indium niobate [C2/m] | r²SCAN | vib. free energy (50 K) 67 meV per atom | vib. free energy (100 K) 65 meV per atom | vib. free energy (200 K) 56 meV per atom | vib. free energy (298 K) 39 meV per atom | vib. free energy (600 K) -49 meV per atom | vib. free energy (1000 K) -222 meV per atom
ScNiIn2 [Cmcm] | r²SCAN | plasma frequency ωp 3.66 eV | √⟨v_F²⟩ 4.87 ×10⁵ m/s | ρ0λ product 18.9 ×10⁻¹⁶ Ω m² | minimum plasma energy ħω_p 2.89 eV | largest principal value of ωp 4.35 eV | resistivity scaling figure of merit ρλ for the best axis 13.6 ×10⁻¹⁶ Ω m²
KLaO6Ti2 [P4/mmm] | r²SCAN | mean atomic volume 12.0 A^3/atom
Al2AsBa2P3Sr [Cm] | HSE06 | E_form -1.09 eV/atom
orthorhombic nickel diantimonide (010)/trigonal Mg3Nb6O11(11-20) interface | r2SCAN+rVV10 (remark: this method failed a lab check: work of separation) | ideal work of separation 1.10 J m⁻²
Mg19N10P2Te [P63/mmc] | r²SCAN | B0 97 GPa
GaAl3N4 [P-43m], N vacancy, in the growth that favours it most | r2SCAN with HSE06 band edges | defect formation energy at mid-gap 2.79 eV
FrNbRb2Te4 [I-42m] | LAK (remark: doubtful: it includes the strain energy of another functional's geometry) | E_form -0.93 eV/atom
Sc2MgPd [P4/mmm] | r²SCAN (remark: metallic, and in good metals electrons carry most of the heat) | bulk-to-shear modulus ratio 2.06 | longitudinal sound velocity vL 5.05 km/s | transverse elastic wave velocity vt 2.74 km/s | average sound velocity 3.06 km/s | characteristic Debye temperature Θ 333 K | minimum lattice thermal conductivity κ_min 0.78 W m-1 K-1
C16H12CdO5 [P2/c] | r2SCAN+rVV10 | electron effective mass m* 3.40 mₑ
MgSeO4 [Pnma] | r²SCAN | mean force-constant self-term for Mg 147 N/m | mean force-constant self-term for Se 983 N/m | mean force-constant self-term for O 288 N/m
CaGe2Pd7 [I4/mmm] | r²SCAN | G-modulus 40.0 GPa | Young's modulus E 109 GPa | Poisson's ratio 0.36 | density 9.26 g/cm³ | bulk modulus (K) 132 GPa | universal elastic anisotropy index 0.52
alpha-calcium pentafluoroaluminate | r²SCAN | hydrostatic pressure coefficient of the energy gap 66.1 meV/GPa | theoretical bandgap volume deformation potential αV -5.59 eV | theoretical volume deformation potential of the minimum direct band gap -5.59 eV | bulk modulus (K) 84.7 GPa
Ba4InPd3 [Pmm2] | r²SCAN | N_5d(EF) of Ba in states/(eV·Ba atom) 0.55 | N_4d(EF) of Pd in states/(eV·Pd atom) 0.12 | N_5s(EF) of In in states/(eV·In atom) 0.027 | N_5p(EF) of In in states/(eV·In atom) 1.07
CaScPd6 [P4/mmm] | r²SCAN | interband contribution to ε2 at 0.5 eV 23 | interband contribution to ε2 at 0.75 eV 8.7 | interband contribution to ε2 at 1 eV 20 | interband contribution to ε2 at 1.25 eV 17 | interband contribution to ε2 at 1.5 eV 16 | interband contribution to ε2 at 2 eV 18
YPdGa [P-62m] | r2SCAN-L (remark: doubtful) | density of electronic states g(E) within roughly 0.2 eV on either side of the Fermi level 0.667 states/eV per atom
Cu4LaZn2 [Pnma] | r2SCAN+rVV10 | density 8.11 g/cm³ | energy relative to competing phases 15 meV per atom | crystal binding energy relative to isolated atoms 3.65 eV/atom | density of states at the Fermi level 0.49 per eV per atom
Cu4(PO4)3 [P-1] | r²SCAN | electron effective mass m* 23.00 mₑ
tetragonal Zr5Te4(110)/orthorhombic zirconium digermanide (001) interface | r2SCAN+rVV10 | ideal work of separation 1.71 J m⁻² | minimum distance across the interface d_min 2.74 Å | contact potential difference -0.73 eV
β-germanium nitride [P63/m], phosphorus atom occupying a nitrogen lattice site, Wyckoff site 6h, x = 0.33, y = 0.3, z = 0.25 | r2SCAN with HSE06 band edges | zero-phonon line for electron capture in charge state +1 2.67 eV | Franck–Condon shift for electron capture at charge +1 0.90 eV | average phonon energy for electron capture in charge state +1 50 meV | lower bound on the electron–phonon coupling strength (Huang–Rhys S) for electron capture at defect charge +1 18.2 | classical electron capture barrier for charge state +1 0.86 eV | vertical emission energy for radiative electron capture by the +1 state 1.77 eV
cubic cobalt(II,III) oxide (110) deposited on tetragonal Ga2AsP(100) [zincblende (110)] | r2SCAN+rVV10 with HSE06 band edges | ΔEv (Co3O4 relative to Ga2AsP) -1.64 eV | ΔEc (Co3O4 relative to Ga2AsP) -0.200 eV
Ga3AlP2As2 [P3m1] | r²SCAN | mean atomic volume 21.5 A^3/atom
Cs2RbBiTe3 [P213] | HSE06 | theoretical VBM–CBM gap 2.25 eV
Mo4Nb3Ta3W4 [Cmmm] | PET-MAD-S 1.6 (machine-learned potential) | mean atomic volume 16.7 A^3/atom